With r2SCAN meta-GGA, we obtain for a self-trapped hole in Ruddlesden-Popper Sr2HfO4 (space group I4/mmm) (remark: The perfect crystal gains by a distortion that a defect or a carrier set off in another calculation, so it is probably unstable at 0 K, and these numbers are for the undistorted form) a self-trapping energy EST of 0.80 eV, a trap level above the valence band edge of 2.26 eV, a lattice distortion energy of 1.40 eV and a hopping barrier of 0.08 eV.
Calculations on electron self-trapping in rhombohedral CdInPS (space group R3m) with r2SCAN+rVV10 (remark: no self-trapped carrier was found) yield a self-trapping energy EST of 0.00 eV.
Calculations on electron self-trapping in orthorhombic CaZr2TeO8 (space group Cmmm) with r2SCAN meta-GGA yield a self-trapping energy EST of 0.45 eV, an energy level below the conduction band minimum of 1.77 eV, a lattice distortion energy of 1.32 eV and a hopping barrier of 0.38 eV.
With r2SCAN+rVV10, we obtain for a self-trapped electron in BaGeSiS4 (space group P21/m) a self-trapping energy EST of 0.25 eV, an energy level below the conduction band minimum of 1.43 eV and a lattice distortion energy of 1.18 eV.
Calculations on electron self-trapping in orthorhombic ordered Ba0.75Sr0.25O (space group Cmmm) with r2SCAN meta-GGA (remark: no self-trapped carrier was found) yield a self-trapping energy EST of 0.00 eV.
Calculations on a small hole polaron in trigonal ordered Ge0.5Si0.5O2 (space group P3121) with r2SCAN meta-GGA yield a self-trapping energy EST of 0.80 eV, a trap level above the valence band edge of 2.15 eV, a lattice distortion energy of 1.35 eV and a hopping barrier of 0.39 eV.
Calculations on electron self-trapping in monoclinic SiSe2 (space group P21/c) with r2SCAN+rVV10 yield a self-trapping energy EST of 0.08 eV, an energy level below the conduction band minimum of 0.90 eV and a lattice distortion energy of 0.82 eV.
With r2SCAN meta-GGA, we obtain for electron self-trapping in orthorhombic La2TiO5 a self-trapping energy EST of 0.76 eV, an energy level below the conduction band minimum of 1.83 eV and a lattice distortion energy of 1.07 eV.
With r2SCAN meta-GGA, we obtain for a small hole polaron in zinc-blende SiC (remark: no self-trapped carrier was found) a self-trapping energy EST of 0.00 eV.
With r2SCAN+rVV10, we obtain for a self-trapped hole in MgZnSn2As4 (space group I-4) (remark: no self-trapped carrier was found) a self-trapping energy EST of 0.00 eV.
With r2SCAN+rVV10, we obtain for a small hole polaron in spinel Y2MgSe4 (remark: no self-trapped carrier was found) a self-trapping energy EST of 0.00 eV.
Calculations on a self-trapped electron in Ba3P6O6N8 (space group P-3) with r2SCAN meta-GGA yield a self-trapping energy EST of 1.42 eV, an energy level below the conduction band minimum of 4.93 eV and a lattice distortion energy of 3.51 eV.
Calculations on a self-trapped hole in Li2MgSi (space group P-43m) with r2SCAN meta-GGA (remark: no self-trapped carrier was found) yield a self-trapping energy EST of 0.00 eV.
With r2SCAN+rVV10, we obtain for a self-trapped electron in BiSiTe3 (space group R-3) (remark: no self-trapped carrier was found) a self-trapping energy EST of 0.00 eV.
Calculations on a self-trapped electron in ScInTe3 (space group Cmc21) with r2SCAN+rVV10 (remark: no self-trapped carrier was found) yield a self-trapping energy EST of 0.00 eV.
Calculations on electron self-trapping in triclinic ZnIn2TeSe3 (space group P1) with r2SCAN+rVV10 (remark: no self-trapped carrier was found) yield a self-trapping energy EST of 0.00 eV.
With r2SCAN meta-GGA, we obtain for electron self-trapping in cubic SnS2 (space group Fd-3m) (remark: no self-trapped carrier was found) a self-trapping energy EST of 0.00 eV.
With r2SCAN+rVV10, we obtain for a self-trapped electron in Sr2GaAlSe5 (space group Cmc21) (remark: no self-trapped carrier was found) a self-trapping energy EST of 0.00 eV.
Calculations on a small hole polaron in monoclinic C6H3Cl2OTl (space group P21/c) with r2SCAN+rVV10 yield a self-trapping energy EST of 0.31 eV, a trap level above the valence band edge of 0.75 eV, a lattice distortion energy of 0.44 eV and a hopping barrier of 0.04 eV.
With r2SCAN meta-GGA, we obtain for electron self-trapping in hexagonal In3PO4 (space group P63) (remark: no self-trapped carrier was found) a self-trapping energy EST of 0.00 eV.
Calculations on a self-trapped hole in La3YO6 (space group Ia-3) with r2SCAN meta-GGA yield a self-trapping energy EST of 0.32 eV, a trap level above the valence band edge of 1.36 eV and a lattice distortion energy of 1.04 eV.
Calculations on a small hole polaron in monoclinic CaGa2O4 with r2SCAN meta-GGA yield a self-trapping energy EST of 1.22 eV, a trap level above the valence band edge of 2.87 eV and a lattice distortion energy of 1.65 eV.
Calculations on a small hole polaron in orthorhombic SbO(AsO4) (space group P212121) with r2SCAN meta-GGA yield a self-trapping energy EST of 0.86 eV, a trap level above the valence band edge of 2.06 eV and a lattice distortion energy of 1.20 eV.
With r2SCAN meta-GGA, we obtain for a small hole polaron in orthorhombic Zn2GaO2N (space group Cmc21) a self-trapping energy EST of 0.08 eV, a trap level above the valence band edge of 0.45 eV and a lattice distortion energy of 0.37 eV.